crystal & space group & theory & distance to the next valence band [eV] \\
\hline
cubic K$_2$Sn$_2$O$_3$ & - & DFT (r2SCAN) & 2.07 \\
KAgSn$_2$Br$_6$ & P1 & r²SCAN+rVV10 & 0.30 \\